PBE+U gives CaErMn2O5 (space group Pmc21) a cell volume of 236.9 Å³ and a number of formula units Z of 2.

r2SCAN meta-GGA predicts that Y6In2N (space group Fm-3m) has a cell volume of 918.4 Å³ and a number of atoms in the cell of 36.

r2SCAN meta-GGA gives SbNi2GaO6 (space group R3) a cell volume (hexagonal axes, 30 atoms) of 307.5 Å³.

r2SCAN meta-GGA predicts that GaTaO4 (space group P21212) has a cell volume of 129.5 Å³ and a number of formula units Z of 2.

r2SCAN meta-GGA gives Cu6GeWS8 (space group F-43m) a cell volume of 1208 Å³ and a number of formula units Z of 4.

PET-MAD-S 1.6 (machine-learned potential) predicts that KAgHfF6 (space group P312) has a cell volume of 165.0 Å³ and a number of formula units Z of 1.

HSE06 hybrid DFT gives Nb6Zn7 (space group R-3m) a cell volume (hexagonal axes) of 606.8 Å³ and a number of atoms in the cell of 39.

r²SCAN+U predicts that FeTiF6 (space group C2) has a cell volume of 407.7 Å³ and a number of atoms in the cell of 32.

DFT-LDA gives CTe2 (carbon ditelluride) (space group Pbcn) a cell volume of 348.8 Å³ and a number of atoms in the cell of 12.

optB86b-vdW predicts that CaCuPtSi2 (space group I-4m2) has a cell volume of 167.9 Å³ and a number of formula units Z of 2.

r²SCAN+rVV10 predicts that V3AsSe3 (space group Cm) has a cell volume of 257.9 Å³ and a number of atoms in the cell of 14.

r2SCAN meta-GGA gives TlSbS2 (thallium antimony sulfide) (space group R3) a cell volume (hexagonal axes, 48 atoms) of 1323 Å³ and a volume per atom of 27.57 Å³.

r2SCAN meta-GGA predicts that Mg7Pd (space group C2/m) has a cell volume of 322.4 Å³ and a number of formula units Z of 2.

r2SCAN meta-GGA predicts that NbCrB4 (space group P6/mmm) has a cell volume of 51.78 Å³, a number of atoms in the cell of 6 and a volume per atom of 8.630 Å³.

r2SCAN meta-GGA predicts that Ga5P3Se3 (space group Pmm2) has a cell volume of 246.2 Å³ and a number of formula units Z of 1.

r²SCAN+rVV10 gives Y8Sn3Te4S (space group R-3m) a cell volume (hexagonal axes, 48 atoms) of 1373 Å³ and a volume per atom of 28.60 Å³.

r²SCAN+rVV10 predicts that ordered K1.5Na0.5MgSiO4 (space group Pca21) has a cell volume (64 atoms) of 891.5 Å³.

DFT (PBEsol) gives In2Se (indium(I) selenide) (space group Cmcm) a cell volume (Z = 4) of 310.3 Å³.

MACE-MPA-0 (machine-learned potential) predicts that In2Al3AsBi4 (space group R3m) has a cell volume (hexagonal axes, 30 atoms) of 1002 Å³ and a volume per atom of 33.40 Å³.

DFT (PBEsol) predicts that Au2HgSiS4 (space group I-42m) has a cell volume (16 atoms) of 343.2 Å³ and a volume per atom of 21.45 Å³.

HISS predicts that SrPtNi (space group Imma) has a cell volume of 218.6 Å³ and a number of atoms in the cell of 12.

DFT (PBEsol) gives Ag2O (silver(I) oxide) (space group Fm-3m) a cell volume of 181.3 Å³ and a number of formula units Z of 4.

r2SCAN meta-GGA predicts that Ga4As3P (space group I-42m) has a cell volume of 353.3 Å³ and a number of formula units Z of 2.

r2SCAN meta-GGA gives RaSr (space group Pm-3m) a cell volume (Z = 1) of 129.2 Å³ and a volume per atom of 64.59 Å³.